Simulation summary

When LiY3As2Se2 (R-3m) is calculated with HSE06, the total spin moment is 0.00 μB/formula unit.

We ran r2SCAN+D4 on Zn2P2S6 (C2/m) and found that its total spin moment is 0.00 μB/formula unit.

We ran r²SCAN on Mn3TiN4 (Pm-3m) and found that its total spin moment is 3.47 μB/formula unit.

When KCdMn2O8 (R-3) is calculated with r²SCAN, the total spin moment is 1.00 μB/formula unit.

When Np4O4IBr3 (I4mm) is calculated with LDA+U (remark: another spin order may be lower), the total spin moment is 16.00 μB/formula unit.

When CoPt3 (P4/nmm) is calculated with HSE06 (remark: doubtful: it relaxed to a cell whose proportions differ from the given one's by over 8%; another spin order may be lower), the total spin moment is 3.77 μB/formula unit.

When Sr2ScReO6 (Fm-3m) is calculated with r²SCAN (remark: doubtful; another spin order may be lower), the total spin moment is 2.0 μB/formula unit.

When La2Cu5Ga3 (Pm) is calculated with r²SCAN, the total spin moment is 0.00 μB/formula unit.

We ran r2SCAN+rVV10 on In4Se3S2 (C2/m) and found that its total spin moment is 0.00 μB/formula unit.

We ran r2SCAN+U on Na3V(AsO4)(CO3) (P21/m) and found that its total spin moment is 0.00 μB/formula unit.

We ran r2SCAN+U on Zn3VO5 (C2/m) and found that its total spin moment is 0.00 μB/formula unit.

When Gd2OSe2 (Pnma) is calculated with r²SCAN, the total spin moment is 0.00 μB/formula unit.

We ran r²SCAN on La2Fe4Ge3Si (Amm2) and found that its total spin moment is 10.82 μB/formula unit.

When TiSi2 (I41/amd) is calculated with PBE, the total spin moment is 0.00 μB/formula unit.

When Li4MgMnO6 (C2) is calculated with r2SCAN+U, the total spin moment is 1.00 μB/formula unit.

When TlSc4S3 (P63/mmc) is calculated with r²SCAN, the total spin moment is 0.00 μB/formula unit.